formula	space group	method	Tc obtained from the isotropic Eliashberg equations with the r²SCAN functional [K]
Zr3HfMgY2Li2N8	P3m1, no. 156	isotropic Eliashberg theory in r2SCAN	0.5